1. tetragonal SrAu2F8 in I422, No. 97: r2SCAN mean surface energy of the equilibrium morphology 0.258 J m⁻², proportion of the equilibrium particle surface occupied by the dominant facet type 82 %, degree of flatness of the equilibrium particle shape 1, elongation of the equilibrium crystal shape 1.18, sphericity of the equilibrium crystal shape 0.89, formation energy of a 5-nanometer particle -2.042 eV/atom